Calculated properties

Within r2SCAN with HSE06 band edges, a film of Hf2Ga on GaN (10-10) (remark: this method failed its lab check) is found to have a Schottky barrier Φ_n of 0.53 eV and a Schottky barrier Φ_p of 2.62 eV.

Within r2SCAN+rVV10, BOS (P1) is found to have a conduction-band effective mass along a of 0.14 m_e, an electron effective mass at 2° from [01−1] of 10 m_e and an electron effective mass at 4° from [1−1−1] of 38 m_e.

Within PBEsol0, Ruddlesden-Popper Ba2SnO4 (I4/mmm) (+1.5% shear strain between [001] and [100]) is found to have a lowest zone-center optical phonon frequency (negative if imaginary) of 92.12 1/cm.

Within r2SCAN meta-GGA, Sc2Pt2Zn (Immm) is found to have an optical absorption per unit volume of a small spherical particle in water between 400 and 700 nm of 19 μm²/μm³ and an optical absorption per unit volume of a small spherical particle in water between 700 and 1350 nm of 5.8 μm²/μm³.

Within r2SCAN meta-GGA, the (011) surface of Ca3Cu2O5 (Immm) (ending in half a plane of O over Cu, O and Ca) is found to have a surface energy per unit area of 1.19 J/m².

Ce2NiSiI2 (P3m1) was studied in r2SCAN+rVV10, where its ΔE_hull equals 0.0 meV per atom, its cohesive energy per atom equals 4.76 eV per atom, its crystallographic density D_x equals 5.90 g cm⁻³ and its formation energy with SOC equals -1.201 eV per atom.

ordered Na0.5Li1.5PbO3 (C2/m) was studied in r2SCAN + SOC, where its band gap E_g including spin-orbit coupling (r2SCAN) equals 2.03 eV.

The (10-11) surface of IrCo (R-3m) (6.8 Å film) was studied in HSE12, where its calculated bandgap equals 0.00 eV.

Mg2Ga5Al2 (P-1) was studied in r2SCAN meta-GGA, where its λ_dip (reflectance) equals 520 nm and its minimum reflectance of the dip equals 75 %.

Within r2SCAN meta-GGA, Mn5Pd6In (P2/m) is found to have a resistivity–mean free path product along the worst axis of 28.3 ×10⁻¹⁶ Ω m².

Mg3VBr8 (R-3m) was studied in r2SCAN+U+rVV10, where its average Bader volume of Mg equals 5.9 Å3, its average Bader volume of V equals 12.2 Å3 and its average Bader volume of Br equals 35.7 Å3.

BaGe2Te5 (I-42d) (temperature: 300) was studied in Boltzmann equation in r2SCAN+rVV10, where its mean phonon thermal conductivity κ_ph at room temperature calculated using r2SCAN with van der Waals corrections equals 0.20 W/(m K), its lowest directional κ_L at room temperature (r2SCAN, phonon BTE) equals 0.18 W/(m K), its r2SCAN Boltzmann-transport lattice thermal conductivity anisotropy (highest/lowest direction) at room temperature equals 1.23, its mean relative phonon linewidth at room temperature (BTE, r2SCAN) equals 5.94 % and its proportion of κ_L due to wave-like phonon tunnelling at room temperature (Boltzmann equation, r2SCAN) equals 65.81 %.